r2SCAN+rVV10 gives RbVS3 (rubidium vanadium sulfide) (Cmc21, orthorhombic) an energy above hull of 37 meV/atom, a cohesive energy of 4.14 eV/atom and a density of 3.11 g/cm³.